Calculations on V₁₂FeSn₃ [Pmmm] with DFT-r2SCAN yield a net magnetic moment of 0.09 μB per atom.